{"compound": "monoclinic Ti2NbHfC4", "space_group": "P2/m", "method": "GGA-PBEsol", "volume of the conventional unit cell [Å³]": 86.09, "number of atoms in the cell": 8, "volume per atom [Å³]": 10.76}
{"compound": "cubic FeMn2Si", "space_group": "F-43m", "method": "HISS", "remark": "not the ground state; doubtful: the cell isn't fully relaxed", "volume of the conventional unit cell [Å³]": 233.8, "number of formula units Z": 4, "volume per atom [Å³]": 14.61}
{"compound": "CdI2-type TiCl2", "space_group": "P-3m1", "method": "HSE06+D3", "volume of the conventional unit cell [Å³]": 64.59, "number of formula units Z": 1}
{"compound": "CuAu-I ordered InGaAs2", "space_group": "P-4m2", "method": "BLYP", "unit cell volume [Å³]": 113.4, "number of atoms in the cell": 4}
{"compound": "hexagonal PdBaTe", "space_group": "P-6m2", "method": "r2SCAN+rVV10", "volume of the conventional unit cell [Å³]": 86.76, "number of atoms in the cell": 3}
{"compound": "Li2CuH3", "space_group": "Immm", "method": "r²SCAN", "volume of the conventional unit cell [Å³]": 99.72, "number of atoms in the cell": 12}
{"compound": "tetragonal AlAgS2", "space_group": "P-4m2", "method": "rev-vdW-DF2", "volume of the conventional unit cell [Å³]": 85.36, "number of atoms in the cell": 4}
{"compound": "rhombohedral Rh17Lu2", "space_group": "R-3m", "method": "r²SCAN", "volume of the unit cell (hexagonal axes) [Å³]": 881.8, "number of formula units Z": 3}
{"compound": "AlIn3", "space_group": "I4/mmm", "method": "GGA-PBEsol", "unit cell volume [Å³]": 188.0, "number of formula units Z": 2}
{"compound": "La3Rh2Ga3", "space_group": "P-62m", "method": "vdW-DF3-opt1", "unit cell volume [Å³]": 182.2, "number of formula units Z": 1}
{"compound": "ZrSiC2", "space_group": "R3m", "method": "PET-MAD-S 1.6 (machine-learned potential)", "unit cell volume (hexagonal axes, Z = 3) [Å³]": 161.0}
{"compound": "trigonal PbSi2CGe2", "space_group": "P3m1", "method": "HISS", "unit cell volume [Å³]": 119.0, "number of atoms in the cell": 6}
{"compound": "LaPtNi4", "space_group": "Cmmm", "method": "r²SCAN", "volume of the unit cell [Å³]": 178.6, "number of atoms in the cell": 12}
{"compound": "NaMnVO4", "space_group": "Pnma", "method": "r2SCAN+U+rVV10", "unit cell volume (28 atoms) [Å³]": 341.6, "volume per atom [Å³]": 12.20}
{"compound": "rhombohedral AlGaAs2", "space_group": "R3m", "method": "r²SCAN", "volume of the unit cell (hexagonal axes) [Å³]": 547.5, "number of atoms in the cell": 24, "volume per atom [Å³]": 22.81}
{"compound": "full-Heusler SnTiCo2", "method": "MACE-MPA-0 (a learned potential that was trained on PBE), at its own relaxed structure and not DFT's", "unit cell volume [Å³]": 222.1, "number of formula units Z": 4}
{"compound": "FeGaSn", "space_group": "Pmmm", "method": "GGA-PBEsol", "remark": "not the ground state; doubtful", "volume of the unit cell [Å³]": 50.02, "number of formula units Z": 1}
{"compound": "monoclinic Pt6RuFe", "space_group": "C2/m", "method": "r²SCAN", "unit cell volume (Z = 2) [Å³]": 237.1}
{"compound": "RbAgInCl6", "space_group": "C2", "method": "PET-OMat-S (machine-learned potential)", "volume of the unit cell (Z = 2) [Å³]": 586.9, "volume per atom [Å³]": 32.61}
{"compound": "tetragonal Ni2LaGe2", "space_group": "I4/mmm", "method": "LDA", "conventional cell volume (10 atoms) [Å³]": 164.5}
{"compound": "cubic Ca2OsLiO6", "space_group": "Fm-3m", "method": "r²SCAN", "volume of the unit cell (Z = 4) [Å³]": 444.6}
{"compound": "monoclinic CoP2", "space_group": "P2_1/c", "method": "r²SCAN", "cell volume V [Å³]": 155.9, "number of atoms in the cell": 12}
{"compound": "WMoO5", "space_group": "Pmma", "method": "GGA-PBEsol", "cell volume V (14 atoms) [Å³]": 167.2}
{"compound": "beta-AlNi", "method": "r²SCAN", "cell volume V [Å³]": 23.42, "number of formula units Z": 1, "volume per atom [Å³]": 11.71}
{"compound": "tetragonal PtFe4", "space_group": "I4/mmm", "method": "EAM (force field)", "unit cell volume [Å³]": 116.6, "number of formula units Z": 2, "volume per atom [Å³]": 11.66}
{"compound": "hexagonal MoTaS4", "space_group": "P-6m2", "method": "rev-vdW-DF2", "cell volume [Å³]": 111.6, "number of formula units Z": 1, "volume per atom [Å³]": 18.60}
{"compound": "cubic TaThN3", "space_group": "Pm-3m", "method": "r²SCAN", "cell volume V (Z = 1) [Å³]": 66.15}
{"compound": "TaNb3Se8", "space_group": "Cmmm", "method": "GGA-PBEsol", "unit-cell volume [Å³]": 544.6, "number of formula units Z": 2}
{"compound": "polar Dion–Jacobson phase Nb2NdCsO7", "method": "r²SCAN", "unit cell volume (22 atoms) [Å³]": 337.5, "volume per atom [Å³]": 15.34}
{"compound": "orthorhombic BeSiN2", "method": "GGA-PBEsol", "unit cell volume (16 atoms) [Å³]": 133.4, "volume per atom [Å³]": 8.340}
{"compound": "post-perovskite IrCaO3", "method": "SevenNet-0 (machine-learned potential)", "volume of the unit cell (Z = 4) [Å³]": 233.4, "volume per atom [Å³]": 11.67}
{"compound": "orthorhombic PtFeV6", "space_group": "Amm2", "method": "r²SCAN", "cell volume V (16 atoms) [Å³]": 212.5, "volume per atom [Å³]": 13.28}